| formula | symmetry | theory | remark | result |
|---|---|---|---|---|
| PbO2 | I4/m | r2SCAN | - | volume of the unit cell (Z = 8) 424.3 Å³ |
| trigonal SnCdZn₂O₄ | P3m1, No. 156 | PBEsol | - | cell volume V 114.6 Å³; number of formula units Z 1; volume per atom 14.32 Å³ |
| orthorhombic RaGeO₃ | P2₁2₁2₁, No. 19 | r2SCAN | - | unit cell volume (20 atoms) 363.0 Å³ |
| orthorhombic InGa₂Si | Pmmm, No. 47 | SevenNet-l3i5 (machine-learned potential) | doubtful: it relaxed to a cell whose proportions differ from the given one's by over 8% | unit cell volume 84.24 Å³; number of formula units Z 1; volume per atom 21.06 Å³ |
| rock-salt YBi | Fm-3m | LDA | - | conventional cell volume 236.3 Å³; number of formula units Z 4 |
| rhombohedral Cs₂NiSnCl₆ | R3̄m, No. 166 | r2SCAN+rVV10 | - | cell volume (hexagonal axes) 1740 Å³; number of atoms in the cell 60 |
| BaZnGa2 | R-3m | r2SCAN | - | unit cell volume (hexagonal axes, Z = 3) 302.2 Å³; volume per atom 25.18 Å³ |
| trigonal PdHf₂O₆ | P321, No. 150 | r2SCAN | - | volume of the unit cell 319.1 Å³; number of atoms in the cell 27 |
| SrYPd2 | P21/m | r2SCAN+rVV10 | - | unit cell volume 194.7 Å³; number of atoms in the cell 8 |
| trigonal Ti₂HfCN₂ | P3m1, No. 156 | PBEsol | - | unit-cell volume 61.58 Å³; number of atoms in the cell 6 |
| Pb2HgZnTe4 | Pmm2 | LDA | doubtful: it relaxed to a cell whose proportions differ from the given one's by over 8% | volume of the conventional unit cell 280.4 Å³; number of atoms in the cell 8; volume per atom 35.05 Å³ |
| Mg3SnO4 | C2/m | MACE-MPA-0 (machine-learned potential) | - | unit-cell volume (16 atoms) 186.5 Å³; volume per atom 11.66 Å³ |
| Ba2AgGa2 | C2/m | r2SCAN | - | cell volume V (Z = 4) 635.2 Å³ |
| PbCdSn4S6 | P2/m | optPBE-vdW | - | unit cell volume (Z = 1) 301.9 Å³; volume per atom 25.16 Å³ |
| ZrTe | P4/nmm | PBEsol | - | unit-cell volume 95.35 Å³; number of formula units Z 2; volume per atom 23.84 Å³ |
| NaCl-type scandium monophosphide | - | MACE-MPA-0 (machine-learned potential) | - | cell volume (8 atoms) 149.9 Å³ |
| rhombohedral Al₆N₅As | R3, No. 146 | PBEsol | - | unit cell volume (hexagonal axes) 433.3 Å³; number of formula units Z 3 |
| BiSb3O9 | P21/m | HSE06 | - | volume of the conventional unit cell 329.2 Å³; number of formula units Z 2; volume per atom 12.66 Å³ |
| cubic MnNi₇ | Fm3̄m, No. 225 | r2SCAN | - | conventional cell volume (Z = 4) 346.7 Å³; volume per atom 10.83 Å³ |
| monoclinic Ba₄GeTeBr₂ | P2/m, No. 10 | r2SCAN | - | cell volume 330.3 Å³; number of formula units Z 1 |
| orthorhombic TaPt₃ | Pmmn, No. 59 | r2SCAN | - | unit-cell volume 374.4 Å³; number of atoms in the cell 24 |
| rhombohedral SnGeC₃ | R3m, No. 160 | LDA | - | cell volume (hexagonal axes) 359.6 Å³; number of atoms in the cell 30 |
| CuFeO(AsO4) | C2/c | r2SCAN+U | - | unit-cell volume (32 atoms) 378.6 Å³; volume per atom 11.83 Å³ |
| triclinic C₅₂H₄₆O₄ | P1̄, No. 2 | r2SCAN+D3(BJ) | doubtful: the cell isn't fully relaxed | conventional cell volume 921.4 Å³; number of formula units Z 1; volume per atom 9.033 Å³ |